Simulation summary

compound, symmetry, method, remark, result, experiment
tetragonal Pt3Ni2In, "P4/mmm, #123", PBEsol, -, net moment 0.28 μB/atom, -
InSbS4, P2/m, r2SCAN+rVV10 shifted to the HSE06 gap, -, calculated onset above band gap 0.48 eV; onset of direct absorption at 10 per μm 2.24 eV; direct absorption at 589 nm 9.0 per μm; efficiency of an ideal solar cell 0.5 μm thick by direct absorption 19.1 %, -
orthorhombic Mo2C(010) deposited on trirutile ZnSb2O6(101), -, r2SCAN+rVV10, this method failed a lab check: work of separation, work of separation 3.19 J/m², -
KCo2CrCl8, R-3, HSE06, -, sizes of the largest moments within atomic spheres (Cr) 2.74 μB; sizes of the largest moments within atomic spheres (Co) 2.57 μB, -
RbLiMn2Br6, C2/c, r2SCAN+U+rVV10, -, net moment 0.00 μB/atom, -
orthorhombic hexaborane, "Cmc2_1, #36", r2SCAN+rVV10, -, energy above hull 47 meV/atom; cohesive energy 3.86 eV/atom; density 0.89 g/cm³, "B6H10 (orthorhombic): density = 0.86 g/cm³ (solid, below its melting point)"
Ag6Ga5Al, C2/m, r2SCAN, -, interband ε2 (3 eV) 7.9; interband ε2 (5 eV) 4.7, -
hexagonal Ti4SnP2S, "P-6m2, #187", r2SCAN, -, nearest neighbours (Ti–P) 2.39 Å; nearest neighbours (Ti–S) 2.57 Å; nearest neighbours (Ti–Sn) 2.91 Å, -